DFT results

We ran r2SCAN+rVV10 on the GdGaO<sub>3</sub>(110)/rhombohedral Al<sub>2</sub>O<sub>3</sub>(01-12) interface and found that its work of separation is 2.29 J/m2, its closest atomic contact across the interface is 1.78 angstrom and its interfacial dipole energy is -0.617 eV.
When I-42d AgAlTe2(101) on Pm-3m CsHgF3(110) is calculated with r2SCAN+rVV10, the work of separation is 1.53 J/m2, the closest atomic contact across the interface is 1.71 angstrom and the interfacial dipole energy is 0.219 eV.
When the Al(111)/hexagonal Si<sub>3</sub>N<sub>4</sub>(0001) interface is calculated with r2SCAN+rVV10 (remark: this method failed a lab check: work of separation), the work of separation is 2.62 J/m2.
We ran r2SCAN+rVV10 on the BaSi<sub>2</sub>O<sub>5</sub>(100)/MgTiO<sub>3</sub>(0001) interface and found that its work of separation is 1.31 J/m2, its closest atomic contact across the interface is 1.94 angstrom and its interfacial dipole energy is -1.99 eV.
When Cu(001) on Sn-ended Zr2SnC(0001) (211 MAX structure) is calculated with r2SCAN+rVV10, the work of separation is 2.64 J/m2, the W<sub>ad</sub> (capped at 2γ_metal) is 2.64 J/m2, the equilibrium wetting angle θ<sub>eq</sub> is 72.2 ° and the equilibrium interface separation d<sub>eq</sub> is 2.20 angstrom.
We ran r2SCAN+rVV10 on Pnma BaH2(001) on I4/m Ga2Te5(100), fit 2 and found that its work of separation is 0.284 J/m2, its closest atomic contact across the interface is 3.08 angstrom and its interfacial dipole energy is -0.847 eV.
We ran r2SCAN+rVV10 on Pm-3m Ti3AlC(100) on Cmcm CrB(010) and found that its work of separation is 6.74 J/m2, its closest atomic contact across the interface is 1.99 angstrom and its work function of Ti<sub>3</sub>AlC minus that of CrB is 0.122 eV.
When bilayer ZrS3 is calculated with r2SCAN+rVV10 (remark: this method failed a lab check: work of separation), the work of separation is 0.321 J/m2.
We ran r2SCAN+rVV10 on the Ti<sub>2</sub>AlC(0001)/ScSi(111) interface and found that its work of separation is 3.46 J/m2, its closest atomic contact across the interface is 2.56 angstrom and its work function of Ti<sub>2</sub>AlC minus that of ScSi is 0.674 eV.
When Cu(111) in contact with RuO<sub>2</sub>(110) is calculated with r2SCAN+rVV10, the work of separation is 1.95 J/m2, the W<sub>ad</sub> (capped at 2γ_metal) is 1.95 J/m2, the equilibrium wetting angle θ<sub>eq</sub> is 87 ° and the equilibrium interface separation d<sub>eq</sub> is 1.44 angstrom.
We ran r2SCAN+rVV10 on the Bi<sub>2</sub>O<sub>2</sub>Se(112)/BaAl<sub>2</sub>Te<sub>4</sub>(100) interface and found that its work of separation is 0.24 J/m2, its closest atomic contact across the interface is 3.13 angstrom and its interfacial dipole energy is -0.32 eV.
When the cubic CdS(100)/CaS(100) interface, fit 2 is calculated with r2SCAN+rVV10, the work of separation is 0.843 J/m2, the closest atomic contact across the interface is 2.67 angstrom and the interfacial dipole energy is 0.796 eV.
When the InP(110)/HgCdO<sub>2</sub>(11-1) interface is calculated with r2SCAN+rVV10, the work of separation is 1.09 J/m2, the closest atomic contact across the interface is 1.60 angstrom and the interfacial dipole energy is 0.642 eV.
We ran r2SCAN+rVV10 on P-3m1 PtSe2(0001) on Fm-3m ThN(111) and found that its work of separation is 2.95 J/m2, its closest atomic contact across the interface is 3.02 angstrom and its work function of PtSe<sub>2</sub> minus that of ThN is 1.24 eV.
When the CuInSe<sub>2</sub>(110)/CuAlTe<sub>2</sub>(110) interface is calculated with r2SCAN+rVV10, the work of separation is 1.08 J/m2, the minimum atom–atom separation across the interface is 2.40 angstrom and the dipole at the interface is 0.05 eV.
We ran r2SCAN+rVV10 on Ca(111) in contact with Ta-terminated Ta<sub>2</sub>N(0001) and found that its work of separation is 2.42 J/m2, its W<sub>ad</sub> (capped at 2γ_metal) is 1.12 J/m2, its equilibrium wetting angle θ<sub>eq</sub> is 0 ° and its equilibrium interface separation d<sub>eq</sub> is 2.71 angstrom.